At the HSE06 + spin-orbit coupling level, IrPTe (P2_13) shows an undoped Seebeck coefficient α at 900 K (scattering rate ∝ DOS) of -190 uV/K.

According to r2SCAN+rVV10, cubic NbN(100)/TiAlN2(001) [rock salt (100)] has an interface separation energy of 1.75 J/m2, a shortest interfacial contact distance of 2.11 Å and a Φ(film) − Φ(substrate) of 1.61 eV.

According to r²SCAN, the strontium calcium copper oxide Sr3CaCu2O6 (Cm) (at 600 kelvin) has a lattice thermal conductivity of 2.9 W m⁻¹ K⁻¹, a lattice thermal conductivity κ_pure of isotopically pure material of 2.9 W m⁻¹ K⁻¹, a κ_lat (grain size 100 nm) of 2.4 W m⁻¹ K⁻¹, a thermal diffusivity α (lattice only) of 1.0 mm²/s, a ρc_v of 2.84 MJ/(m³ K) and an anharmonic phonon line width in % of frequency (heat-capacity-weighted average) of 5.8.

At the GGA-PBEsol level, the (100) surface of TiNi3 (I4/mmm) (7.1 Å film) shows an E_vac − EF of 4.5 eV.

According to HSE, Bi4(P2Se6)3 (P-1) has a calculated direct gap Eg^dir of 2.14 eV.

At the r²SCAN level, a neutral C vacancy in Hf5Nb4C6 (C2/m) shows a change in net spin moment caused by a single vacancy of 0.00 μ_B.

At the r2SCAN+rVV10 level, the sodium yttrium hafnium selenide Na2Y2HfSe6 (C2/m) shows an electron effective mass along the b axis of 0.45 m_e, a me* at 9° from the (100) plane normal of 0.56 m_e and an electron effective mass along a direction 9° from [001] of 0.94 m_e.

At the r2SCAN + spin-orbit coupling level, beta1-Cu3Al (Fm-3m) (remark: The undoped crystal's own electrons and holes change the coefficient by 10 μV/K or more up to 10²¹ per cm³ at 300 K, up to 10²¹ at 600 K and up to 10²¹ at 900 K, and the second set's often at heavier doping and lower temperature too. Those values hang on the overlap, and on giving electrons and holes the same relaxation time. r2SCAN can close a real gap) shows an electrical conductivity per relaxation time σ/τ of the undoped material at 300 K of 1700 ×10¹⁸ per Ω m s, an electrical conductivity per relaxation time σ/τ of the undoped material at 600 K of 1700 ×10¹⁸ per Ω m s and an electrical conductivity per relaxation time σ/τ of the undoped material at 900 K of 1700 ×10¹⁸ per Ω m s.

At the r²SCAN level, intermetallic TaNbIrPd (Pmmm) shows an ωp of 6.56 eV, a square root of the mean-square Fermi velocity of 6.11 ×10⁵ m/s, a ρ·λ of 7.47 ×10⁻¹⁶ Ω m², a smallest intraband plasma frequency of 6.36 eV, a maximum Drude plasma frequency of 6.83 eV and a figure of merit ρλ along the optimal transport axis of 7.26 ×10⁻¹⁶ Ω m².

According to r²SCAN, Pd3ZnIn2 (P4/mmm) has a Vzz at the Zn nucleus of 0.76 ×10²¹ V/m², an asymmetry parameter η of the Zn EFG tensor of 0.00, a magnitude of CQ(Zn) of 2.24 MHz, a highest NQR transition frequency for Zn of 0.672 MHz, a Vzz at the In nucleus of -1.05 ×10²¹ V/m² and an asymmetry parameter η of the In EFG tensor of 0.00.

At the r2SCAN shifted to the HSE06 gap level, the sodium silver plutonium selenide Na2Ag2PuSe4 (C2/m) shows an index of refraction for b-polarized light (589 nm) of 2.13, a refractive index (589 nm, nearly ⊥ bc plane) of 2.57 and a RI at 589 nm (4° from the c axis) of 2.75.

At the r2SCAN+D3(BJ) level, the gold silver indium antimonide Au2Ag8InSb (C2/m) (pressurized to 5 GPa) (remark: doubtful) shows an electronic DOS in a window of about ±0.4 eV centered on the Fermi energy of 0.226 states/eV per atom.